Computed values

When ScHfNiRu in F-43m is calculated with r2SCAN, the magnetic moment per atom is 0.05 μ_B/atom. We ran r2SCAN on aluminum fluoride in Cmcm and found that its magnetic moment per atom is 0.00 μ_B/atom. When Bi2FeAlO6 in P4/mmm is calculated with SCAN, the magnetic moment per atom is 0.10 μ_B/atom. When Co2RuIr2 in C2/m is calculated with r2SCAN, the magnetic moment per atom is 0.00 μ_B/atom. We ran PBEsol+SOC on Fe6IrGa in R-3m and found that its magnetic moment per atom is 1.91 μ_B/atom. When modified pyrochlore RbFe2F6 is calculated with r2SCAN+U, the magnetic moment per atom is 0.00 μ_B/atom. When TaNb2N3 in P6_3/mmc is calculated with r2SCAN, the magnetic moment per atom is 0.00 μ_B/atom. We ran r2SCAN+rVV10 on YbTe2 in P4/nmm and found that its magnetic moment per atom is 0.00 μ_B/atom. When Zr6InSb in Pm-3 is calculated with r2SCAN, the magnetic moment per atom is 0.23 μ_B/atom. When Y2RuGa4Si2 in I4/mmm is calculated with r2SCAN, the magnetic moment per atom is 0.00 μ_B/atom. We ran r2SCAN on D024 ZrPt3 in P6_3/mmc and found that its magnetic moment per atom is 0.00 μ_B/atom. When Fe4CoNi3 in P4mm (+1% biaxial strain in the (100) plane) is calculated with LAK, the magnetic moment per atom is 1.89 μ_B/atom. We ran r2SCAN+rVV10 on AuScTe3 in C2/m and found that its magnetic moment per atom is 0.00 μ_B/atom. We ran r2SCAN on Pu2Si3 in Fmmm and found that its magnetic moment per atom is 0.00 μ_B/atom. We ran r2SCAN on TiGeF6 in Fm-3m and found that its magnetic moment per atom is 0.00 μ_B/atom. We ran PBEsol on Al8Ti3N12 in P31m and found that its magnetic moment per atom is 0.00 μ_B/atom. When VPd2 in Immm is calculated with r2SCAN, the magnetic moment per atom is 0.00 μ_B/atom. We ran r2SCAN+rVV10 on Mn3Rh2Te8 in C2/m and found that its magnetic moment per atom is 0.85 μ_B/atom. When Ag5GaSi2O8 in P-4 is calculated with r2SCAN, the magnetic moment per atom is 0.00 μ_B/atom. We ran r2SCAN+U on MgCoTeO6 in P-31c and found that its magnetic moment per atom is 0.00 μ_B/atom. When CoPt8 in I4/mmm is calculated with PBEsol+SOC, the magnetic moment per atom is 0.42 μ_B/atom. We ran r2SCAN on CaAg3Rh4O12 in Im-3 and found that its magnetic moment per atom is 0.05 μ_B/atom. When NbCo4Al3 in I4/mmm is calculated with SCAN+rVV10, the magnetic moment per atom is 0.29 μ_B/atom. When AgFeSnSe4 in Imma is calculated with HSE06, the magnetic moment per atom is 0.14 μ_B/atom.